Simulation summary

AM05 run on Sr₂TiNbO₆ (I4/m) finished: unit cell volume = 249.0 Å³, number of atoms in the cell = 20
r2SCAN run on In₂GaPAs₂ (P3m1) finished: unit cell volume (12 atoms) = 308.1 Å³
HSE06 run on CdIn₂SnN₄ (I-42m) finished: unit cell volume = 248.0 Å³, number of atoms in the cell = 16, volume per atom = 15.50 Å³
r2SCAN+rVV10 run on L10 TiGa finished: unit cell volume (Z = 1) = 30.58 Å³
r2SCAN+rVV10 run on GaGeS (R-3m) finished: unit cell volume (hexagonal axes, Z = 6) = 398.5 Å³
MACE-MPA-0 (machine-learned potential) run on CoFe (R-3m) finished: unit cell volume (hexagonal axes, 6 atoms) = 69.49 Å³, volume per atom = 11.58 Å³
r2SCAN+D3(BJ) run on Li2MgCl4 (Cmmm) finished: unit cell volume (Z = 2) = 264.5 Å³
r2SCAN+rVV10 run on SrO3 (Aea2) finished: unit cell volume = 223.7 Å³, number of atoms in the cell = 16
r2SCAN run on Pb₄S₃Te (Amm2) finished: unit cell volume = 463.4 Å³, number of formula units Z = 2, volume per atom = 28.96 Å³
PET-OMat-S (machine-learned potential) run on CaMg₄La₅ (P4/mmm) finished: unit cell volume (10 atoms) = 330.0 Å³, volume per atom = 33.00 Å³
rev-vdW-DF2 run on LaI3 (Cmcm) finished: unit cell volume (Z = 4) = 634.0 Å³
SG4 run on HfTaIr₂ (Pm) finished: unit cell volume (Z = 1) = 67.00 Å³
r2SCAN run on YInGe2O7 (C2) finished: unit cell volume = 295.1 Å³, number of formula units Z = 2, volume per atom = 13.42 Å³
PBEsol run on Hf₃V₂In₃ (Immm) finished: unit cell volume = 302.9 Å³, number of formula units Z = 2
r2SCAN run on Ti₂SiO₆ (P-1) finished: unit cell volume = 194.0 Å³, number of formula units Z = 2, volume per atom = 10.78 Å³
rMS-RPBEl run on NbPtSi (P4/nmm) finished: unit cell volume (6 atoms) = 92.43 Å³, volume per atom = 15.41 Å³
rVV10 run on Y4Sb2S3 (P-3m1) finished: unit cell volume = 250.2 Å³, number of formula units Z = 1, volume per atom = 27.80 Å³
PBEsol run on Al4NP3 (P-4m2) finished: unit cell volume = 138.6 Å³, number of formula units Z = 1, volume per atom = 17.33 Å³
r2SCAN run on Hf₂ZrTiN₄ (P4mm) finished: unit cell volume = 90.31 Å³, number of atoms in the cell = 8, volume per atom = 11.29 Å³
r2SCAN run on La₂ZnGa (Pmm2) finished: unit cell volume = 103.3 Å³, number of atoms in the cell = 4, volume per atom = 25.82 Å³
r2SCAN+rVV10 run on SbAsTeSe₂ (R3m) finished: unit cell volume (hexagonal axes, Z = 3) = 401.1 Å³
MACE-MPA-0 (machine-learned potential) run on CoRuCu (I4mm) finished: unit cell volume = 73.56 Å³, number of formula units Z = 2
PET-OMAD-S (machine-learned potential) run on NaSbSeTe (R3m) finished: unit cell volume (hexagonal axes, Z = 3) = 339.0 Å³
PBEsol run on Ag₂BiAsO₆ (C2) finished: unit cell volume = 271.7 Å³, number of formula units Z = 2
PBE run on CsAlGeSe4 (I222) finished: unit cell volume = 522.5 Å³, number of atoms in the cell = 14, volume per atom = 37.32 Å³
r2SCAN run on BaYCu₂Ga₂ (P-3m1) finished: unit cell volume = 137.0 Å³, number of atoms in the cell = 6
PBEsol run on CdZnGe₂Bi₄ (I-4) finished: unit cell volume (16 atoms) = 522.7 Å³
r2SCAN run on CeCu₂Si₂ (I4/mmm) finished: unit cell volume (Z = 2) = 161.2 Å³, volume per atom = 16.12 Å³
r2SCAN+rVV10 run on NaSrHg (I4/mmm) finished: unit cell volume = 387.6 Å³, number of formula units Z = 4, volume per atom = 32.30 Å³
PET-MAD-S 1.6 (machine-learned potential) run on VB (P21/m) finished: unit cell volume (Z = 2) = 36.01 Å³
r2SCAN+D3(BJ) run on SnGeSSe3 (P3m1) finished: unit cell volume (12 atoms) = 284.3 Å³
PET-OMAD-S (machine-learned potential) run on ordered GaP₀.₂₅Sb₀.₇₅ (Pmm2) finished: unit cell volume = 208.9 Å³, number of atoms in the cell = 8